Simulation summary

GeAsTe (space group P-3m1)
functional: r2SCAN with spin-orbit coupling
signed inversion gap at the r2SCAN level (positive if normal, negative if inverted): -0.97 eV

CoTlO2 (space group R-3m)
functional: r2SCAN with spin-orbit coupling
signed inversion gap at the r2SCAN level (positive if normal, negative if inverted): -0.31 eV